At the r²SCAN+U+rVV10 level, CoMn2O4 (Imma) shows a total spin moment of 5.00 μB/formula unit. At the PBE+U level, BaCu3V4O12 (R-3, no. 148) (remark: another spin order may be lower) shows a total spin moment of 1.0 μB/formula unit. At the DFT (PBEsol) level, ScMnPt2 (P4/mmm, no. 123) (remark: other calculations of this phase find no net moment) shows a total spin moment of 3.89 μB/formula unit. At the DFT (r2SCAN) level, thulium oxide selenide (P-3m1, no. 164) (remark: 4f moments left out) shows a total spin moment of 0.00 μB/formula unit. According to DFT (PBE), K2HgSn (Cmcm, no. 63) has a total spin moment of 0.00 μB/formula unit. At the DFT (PBE) level, K4Cl (P-3m1, no. 164) shows a total spin moment of 0.00 μB/formula unit. At the DFT (r2SCAN) level, antimony orthophosphate (C2/c, no. 15) shows a total spin moment of 0.00 μB/formula unit. According to DFT (r2SCAN), Ba3In(BO3)3 (R-3) has a total spin moment of 0.00 μB/formula unit.